Calculated properties

Within r²SCAN+rVV10 with independent particles and HSE06's gap, at 1550 nm, Li₄MoO₅ (space group No. 9) (gap: HSE06, wavelength: 1550, thickness: 500) is found to have a refractive index n at 1550 nm (below the direct band gap) of 2.17 and a double refraction at 1550 nm (if that is longer than the direct-gap wavelength) of 0.146.